DFT results

Q: What does PBEsol give for CdMn5S in No. 123?
A: The net moment is 0.00 μB/formula unit.

Q: What does MS-B86bl give for Co5Mn3Pt2 in No. 156 (remark: doubtful; another spin order may be lower)?
A: The net moment is 17.44 μB/formula unit.

Q: What does r2SCAN give for Co8Mn3Si5 in No. 221?
A: The net moment is 17.00 μB/formula unit.

Task: estimate the r2SCAN result for CrPt3Si4Y2 in No. 115 (remark: other calculations of this phase find no net moment).
Answer: net moment 2.73 μB/formula unit

Q: What does PBE give for Al6Mg2Pd6Pt3Sr2 in No. 166?
A: The net moment is 0.00 μB/formula unit.

Task: estimate the r2SCAN result for MoGa2Si in P21/c.
Answer: net moment 0.00 μB/formula unit

Q: What does r2SCAN+U give for Tl2CdVF6 in Fm-3m?
A: The net moment is 3.0 μB/formula unit.

Task: estimate the r2SCAN result for LaN9Ti6 in No. 162.
Answer: net moment 0.00 μB/formula unit

Task: estimate the r2SCAN result for Ag2AsCuS4 in No. 82.
Answer: net moment 0.00 μB/formula unit

Q: What does HLE17 give for Al3FeMn2 in No. 123?
A: The net moment is 8.13 μB/formula unit.

Q: What does PBEsol give for La2MnNi3Si4 in No. 115 (remark: another spin order may be lower)?
A: The net moment is 2.27 μB/formula unit.

Q: What does r2SCAN give for Ba2HNbO6Sr in No. 1?
A: The net moment is 0.00 μB/formula unit.

Q: What does r2SCAN give for Mg3Pd4Si in No. 123?
A: The net moment is 0.00 μB/formula unit.

Q: What does r2SCAN+rVV10 give for BiFS in No. 62?
A: The net moment is 0.00 μB/formula unit.

Q: What does r2SCAN+rVV10 give for Cs4BaI6 in I4/mmm?
A: The net moment is 0.00 μB/formula unit.

Q: What does vdW-DF-cx give for Cl4NaTb in No. 2 (remark: 4f moments left out)?
A: The net moment is 0.00 μB/formula unit.

Task: estimate the r2SCAN+U result for Ca3CoO12Se4 in No. 88 (remark: the magnetic order is undecided).
Answer: net moment 3.0 μB/formula unit

Q: What does r2SCAN+rVV10 give for Na3Sc3CrTe8 in R-3m?
A: The net moment is 2.57 μB/formula unit.

Task: estimate the PBEsol+U+SOC result for F6MgMn2 in No. 148.
Answer: net moment 10.00 μB/formula unit

Q: What does PBEsol+U give for CrAlF6 in R-3?
A: The net moment is 3.00 μB/formula unit.

Task: estimate the r2SCAN+rVV10 result for BiGeTaO6 in Pc.
Answer: net moment 0.00 μB/formula unit

Task: estimate the r2SCAN+rVV10 result for Mo2Te14W5 in No. 40.
Answer: net moment 0.00 μB/formula unit

Task: estimate the r2SCAN result for Ag2Co2CuIr7 in No. 6 (remark: another spin order may be lower).
Answer: net moment 5.30 μB/formula unit

Q: What does r2SCAN give for LiO6RuSr3 in No. 167?
A: The net moment is 0.00 μB/formula unit.